DFT (r2SCAN) gives monoclinic La<sub>6</sub>Co<sub>3</sub>Bi intermetallic [P2<sub>1</sub>/m] a total magnetic moment of 0.00 μB/formula unit.
r2SCAN+U predicts that monoclinic W<sub>5</sub>SbO<sub>18</sub>(NO<sub>2</sub>) [C2] has a total magnetic moment of 0.00 μB/formula unit.
DFT (r2SCAN) gives rhombohedral potassium iridium telluride KIrTe<sub>2</sub> [R-3m] a total magnetic moment of 0.00 μB/formula unit.
revPBE+D3 gives α′-NaV<sub>2</sub>O<sub>5</sub> (remark: in its own antiferromagnetic order) a total magnetic moment of 0.00 μB/formula unit.
BEEF-vdW predicts that La2CuN3 [Immm] has a total magnetic moment of 0.00 μB/formula unit.
optB88-vdW gives orthorhombic Co<sub>2</sub>Ni<sub>3</sub>Al<sub>3</sub> intermetallic [Amm2] (remark: another spin order may be lower) a total magnetic moment of 0.97 μB/formula unit.
r2SCAN+rVV10 gives hexagonal molybdenum rhenium sulfide MoReS<sub>4</sub> [P-6m2] (remark: another spin order may be lower) a total magnetic moment of 0.88 μB/formula unit.
r2SCAN+rVV10 gives monoclinic lithium mercury cadmium chloride Li<sub>8</sub>HgCd<sub>3</sub>Cl<sub>16</sub> [C2/m] a total magnetic moment of 0.00 μB/formula unit.
PBE+U gives Eu2Zn3Si [Pmc21] (remark: another spin order may be lower) a total magnetic moment of 14.38 μB/formula unit.
DFT (PBEsol) predicts that YTiGe [P4/nmm] has a total magnetic moment of 0.00 μB/formula unit.
HSE06+D3 predicts that tetragonal indium aluminum bismuth antimonide InAl<sub>4</sub>Bi<sub>2</sub>Sb<sub>3</sub> [I-4m2] has a total magnetic moment of 0.00 μB/formula unit.
hybrid DFT (HSE06) predicts that rhombohedral europium oxide chloride (EuOCl) [R-3m] has a total magnetic moment of 6.0 μB/formula unit.